Simulation summary

Task: estimate the r2SCAN meta-GGA result for RhPb₄Sb₃O₁₃ (R3m, #160).
Answer: mean electron effective mass 0.32 electron masses